Computed values

* hexagonal WS2O [P6/mmm]: PBEsol (remark: doubtful: the cell and its end members may not have kept one structure) E_mix (ref. WO3 and WS3, both P6/mmm) 2.713 meV/atom